First-principles data

1. TiHgCu2S4 (space group I-42m, No. 121), uniaxial [100] strain of +0.75%: DFT-HSE06 electron effective mass 0.64 m_e